DFT results

Within DFT (r2SCAN), Pt2Fe3 in P4/mmm is found to have a resistivity times mean free path along worst axis of 20.1 ×10⁻¹⁶ Ω m² and a spin polarisation of current of 57 %.
Within r2SCAN+rVV10, PuCdNaCl6 in P-31c is found to have an electron density of states mass of 25 m_e, an effective density of conduction states at 300 K of 3.2e+21 per cm³, a distance to the next conduction band of its spin of 0.00 eV, a distance to the conduction bottom of the other spin of 1.50 eV, a hole density of states mass of 26 m_e and an effective density of valence states at 300 K of 3.3e+21 per cm³.
Al8Fe4Y in I4/mmm was studied in DFT (r2SCAN), where its rms displacement at 298 K (Y, c) equals 0.069 Å, its rms displacement at 298 K (Y, perpendicular to c) equals 0.069 Å, its rms displacement at 298 K (Fe, c) equals 0.062 Å, its rms displacement at 298 K (Fe, perpendicular to c) equals 0.065 Å, its rms displacement at 298 K (Al, c) equals 0.078 Å and its rms displacement at 298 K (Al, perpendicular to c) equals 0.073 Å.
CoPaLi2H8 in P2/m was studied in hybrid DFT (HSE06), where its calculated band gap equals 0.0 eV.
Mn4CrV3(110) in P4/mmm (Mn4CrV3-terminated, with Mn4CrV3 beneath) was studied in DFT (r2SCAN), where its work function equals 4.5 eV.
Within r2SCAN+rVV10, amorphous Si60Al40 oxynitride with 31% N (remark: a learned potential made the glass) is found to have a harmonic heat capacity (500 K) of 0.982 J/(g K) and a harmonic heat capacity (600 K) of 1.05 J/(g K).
AuAgF3 in P21/c was studied in DFT (r2SCAN), where its volume equals 15 Å³ per atom.
Within hybrid DFT (HSE06), Bi6SnO12 in R-3 is found to have a calculated band gap of 0.0 eV.
CuAuO2 in R-3m was studied in RPA@r2SCAN, where its formation energy equals 0.1 eV per atom.
Within r2SCAN+rVV10, ordered Ba0.5Ca0.5Se in R-3m is found to have a shear modulus of 28.0 GPa, a Young's modulus of 69.8 GPa, a Poisson ratio of 0.25, a density of 4.54 g/cm³, a hydrostatic bulk modulus of 46.3 GPa and a universal anisotropy index of 0.70.
Al2Cu2Sc in I4/mmm was studied in DFT (r2SCAN), where its interband ε2 (0.5 eV) equals 32, its interband ε2 (0.75 eV) equals 39, its interband ε2 (1 eV) equals 28, its interband ε2 (1.25 eV) equals 20, its interband ε2 (1.5 eV) equals 12 and its interband ε2 (2 eV) equals 17.
ordered GaP0.2Sb0.8(100) in Imm2 (8.5 Å thin film) was studied in sX-LDA, where its calculated smallest direct gap equals 1.095 eV.